Calculated properties

Ca2ZrTaO6 (Fm-3m) by HSEsol+SOC => unit cell volume (Z = 4) 519.3 Å³
TiNbO4 (Cm) by r2SCAN => unit cell volume 304.5 Å³, number of atoms in the cell 24
ordered In0.5Ga0.5P (R-3m) by r2SCAN => unit cell volume (hexagonal axes, 12 atoms) 224.5 Å³
Gd2CCl (R-3m) by r2SCAN => unit cell volume (hexagonal axes, 12 atoms) 243.0 Å³